Calculated properties

When Hf3S (Cmcm) is calculated with r²SCAN, the cell volume V is 299.8 Å³, the number of formula units Z is 4 and the volume per atom is 18.74 Å³.
We ran r²SCAN on trigonal Hf3MoAl2 (P-3m1) and found that its cell volume V (6 atoms) is 110.8 Å³.
When cubic Ga (I-43d) is calculated with r²SCAN, the cell volume V is 213.7 Å³, the number of atoms in the cell is 12 and the volume per atom is 17.81 Å³.
When orthorhombic ZnInAsTe (Pmn21) is calculated with r²SCAN+rVV10, the cell volume V (8 atoms) is 225.4 Å³ and the volume per atom is 28.18 Å³.
We ran PBE+U on monoclinic K2Fe2Ta4O13 (C2/m) and found that its cell volume V (Z = 2) is 613.2 Å³.
We ran GGA-PBE on hexagonal K2PdTe (P63/mmc) and found that its cell volume V (Z = 2) is 248.8 Å³.
When rhombohedral KErTe2 (R-3m) is calculated with PET-OMat-S (machine-learned potential), the cell volume V (hexagonal axes, Z = 3) is 427.8 Å³.
When Re3B4 (P63/mmc) is calculated with r²SCAN, the cell volume V (Z = 2) is 138.3 Å³.
When rhombohedral LiFeSe2 (R-3m) is calculated with SevenNet-0 (machine-learned potential), the cell volume V (hexagonal axes, 12 atoms) is 212.5 Å³ and the volume per atom is 17.71 Å³.
We ran HSE on tetragonal Ta2Re (I4/mmm) and found that its cell volume V is 100.4 Å³ and its number of formula units Z is 2.
We ran r²SCAN on orthorhombic MnFe2CoP2 (Pmc21) and found that its cell volume V (12 atoms) is 134.0 Å³.
We ran r²SCAN on monoclinic Na5HBr3F (Cm) and found that its cell volume V (Z = 2) is 429.9 Å³ and its volume per atom is 21.49 Å³.
When orthorhombic CaMgRh2O5 (Pmc21) is calculated with r²SCAN, the cell volume V (72 atoms) is 766.8 Å³.
When rhombohedral CsRbK2CdAs2 (R3m) is calculated with B1WC, the cell volume V (hexagonal axes) is 864.2 Å³ and the number of atoms in the cell is 21.
When NbMo3CN (Imm2) is calculated with SevenNet-0 (machine-learned potential), the cell volume V is 154.7 Å³, the number of atoms in the cell is 12 and the volume per atom is 12.89 Å³.
When KLiO (Cmce) is calculated with r²SCAN, the cell volume V is 381.4 Å³ and the number of atoms in the cell is 24.
We ran SevenNet-l3i5 (machine-learned potential) on tetragonal TiRhCo2 (P4/mmm) and found that its cell volume V (4 atoms) is 51.44 Å³ and its volume per atom is 12.86 Å³.
We ran r²SCAN on HfCoIn5 (P4/mmm) and found that its cell volume V (Z = 1) is 144.9 Å³.
We ran r²SCAN on antiperovskite Sc3SnC and found that its cell volume V is 92.98 Å³ and its number of formula units Z is 1.
When tetragonal In5GaN6 (P-4m2) is calculated with GFN1-xTB (tight binding), the cell volume V (Z = 1) is 197.9 Å³ and the volume per atom is 16.49 Å³.
We ran r²SCAN on alpha′-Ag3In (Pm-3m) and found that its cell volume V (Z = 1) is 73.59 Å³ and its volume per atom is 18.40 Å³.
We ran HISS on orthorhombic Ni2AgCu5 (Pmm2) and found that its cell volume V is 97.73 Å³ and its number of atoms in the cell is 8.
When orthorhombic AlTaO4 (Cmmm) is calculated with SevenNet-l3i5 (machine-learned potential), the cell volume V (Z = 2) is 126.9 Å³.
We ran GGA-PBEsol on NaAuSe (P4/nmm) and found that its cell volume V (6 atoms) is 125.6 Å³.